Ti2MoRh [P4/mmm]
functional: r2SCAN
electrons per atom (filled shells, Ti 3d): 2.8
band centre from the Fermi level (filled shells, Ti 3d): -1.93 eV
electrons per atom (filled shells, Mo 4d): 5.5
band centre from the Fermi level (filled shells, Mo 4d): -1.85 eV
electrons per atom (filled shells, Rh 4d): 8.3
band centre from the Fermi level (filled shells, Rh 4d): -3.17 eV

ZrCoGe [Pnma]
functional: r2SCAN
electrons per atom (filled shells, Zr 4d): 3.1
band centre from the Fermi level (filled shells, Zr 4d): -2.52 eV
electrons per atom (filled shells, Co 3d): 7.9
band centre from the Fermi level (filled shells, Co 3d): -2.25 eV
electrons per atom (filled shells, Ge 4s): 1.3
band centre from the Fermi level (filled shells, Ge 4s): -9.62 eV

ScCuCaTe₃ [Pnma]
functional: r2SCAN+rVV10
electrons per atom (filled shells, Cu 3d): 9.8
band centre from the valence band top (filled shells, Cu 3d): -2.68 eV
electrons per atom (filled shells, Sc 3d): 1.7
band centre from the valence band top (filled shells, Sc 3d): -2.75 eV
electrons per atom (filled shells, Te 5s): 1.8
band centre from the valence band top (filled shells, Te 5s): -11.48 eV

LaCe2Ge [P21/m]
functional: r2SCAN
electrons per atom (filled shells, La 5d): 2.0
band centre from the Fermi level (filled shells, La 5d): -1.43 eV
electrons per atom (filled shells, La 4f): 0.1
band centre from the Fermi level (filled shells, La 4f): -1.21 eV
electrons per atom (filled shells, Ce 5d): 2.5
band centre from the Fermi level (filled shells, Ce 5d): -1.35 eV

Ca2Ag3ZnSn4 [P-4m2]
functional: r2SCAN
electrons per atom (filled shells, Ag 4d): 9.8
band centre from the Fermi level (filled shells, Ag 4d): -5.25 eV
electrons per atom (filled shells, Zn 3d): 10
band centre from the Fermi level (filled shells, Zn 3d): -7.39 eV
electrons per atom (filled shells, Sn 5s): 1.6
band centre from the Fermi level (filled shells, Sn 5s): -7.41 eV

CdCs₃Br₅ [I4/mcm]
functional: r2SCAN+rVV10
electrons per atom (filled shells, Cs 5p): 6.0
band centre from the valence band top (filled shells, Cs 5p): -6.79 eV
electrons per atom (filled shells, Cd 4d): 10
band centre from the valence band top (filled shells, Cd 4d): -7.46 eV
electrons per atom (filled shells, Br 4p): 5.7
band centre from the valence band top (filled shells, Br 4p): -1.22 eV

Cd₂SrTl₃F₉ [P3̄m1]
functional: r2SCAN
electrons per atom (filled shells, F 2p): 5.7
band centre from the valence band top (filled shells, F 2p): -1.71 eV

Sn₆Mg₇La₄ [C2/m]
functional: r2SCAN
electrons per atom (filled shells, La 5d): 2.3
band centre from the Fermi level (filled shells, La 5d): -2.09 eV
electrons per atom (filled shells, La 4f): 0.1
band centre from the Fermi level (filled shells, La 4f): -1.41 eV
electrons per atom (filled shells, Sn 5s): 1.5
band centre from the Fermi level (filled shells, Sn 5s): -7.66 eV

YHS [P-6m2]
functional: r2SCAN
electrons per atom (filled shells, Y 4d): 1.9
electrons per atom (filled shells, H 1s): 1.2
band centre from the valence band top (filled shells, H 1s): -3.08 eV
electrons per atom (filled shells, S 3p): 4.7
band centre from the valence band top (filled shells, S 3p): -2.57 eV

Sn₄Ag₂Sr₃ [C2/m]
functional: r2SCAN
electrons per atom (filled shells, Ag 4d): 9.8
band centre from the Fermi level (filled shells, Ag 4d): -5.02 eV
electrons per atom (filled shells, Sn 5s): 1.6
band centre from the Fermi level (filled shells, Sn 5s): -7.38 eV
electrons per atom (filled shells, Sn 5p): 3.5
band centre from the Fermi level (filled shells, Sn 5p): -2.07 eV

WLi₃F₇ [R3m]
functional: r2SCAN+U
electrons per atom (filled shells, W 5d): 3.3
band centre from the valence band top (filled shells, W 5d): -3.84 eV
electrons per atom (filled shells, F 2p): 5.7
band centre from the valence band top (filled shells, F 2p): -4.74 eV

SnSr₂GeSe₅ [Cmc2₁]
functional: r2SCAN+rVV10
electrons per atom (filled shells, Sn 5s): 1.8
band centre from the Fermi level (filled shells, Sn 5s): -5.71 eV
electrons per atom (filled shells, Sn 5p): 1.8
electrons per atom (filled shells, Ge 4s): 1.4
band centre from the Fermi level (filled shells, Ge 4s): -9.71 eV
electrons per atom (filled shells, Ge 4p): 2.3